Formula, Symmetry, Functional, Remark, Result
TiTa, Imma, SOGGA, -, conventional cell volume 135.5 Å³; number of atoms in the cell 8
Li₈TlPb₂BiO₁₂, C2, r2SCAN meta-GGA, -, conventional cell volume 521.3 Å³; number of formula units Z 2; volume per atom 10.86 Å³
Zn₄TeS₂Se, Pm, Stillinger-Weber (force field), -, conventional cell volume 183.2 Å³; number of formula units Z 1; volume per atom 22.90 Å³
beta-quartz-type BeF₂, -, r2SCAN meta-GGA, doubtful, conventional cell volume (9 atoms) 109.3 Å³
BaMgS₂, Pnma, DFT (PBEsol), -, conventional cell volume 405.3 Å³; number of atoms in the cell 16; volume per atom 25.33 Å³
CoFe₂Se₄, Pban, r2SCAN meta-GGA, -, conventional cell volume (14 atoms) 340.1 Å³; volume per atom 24.29 Å³
SnSb4Te7, P21/m, r2SCAN+rVV10, -, conventional cell volume 817.4 Å³; number of formula units Z 2
Cd₄HgSTe₄, Cm, Stillinger-Weber (force field), -, conventional cell volume 638.8 Å³; number of atoms in the cell 20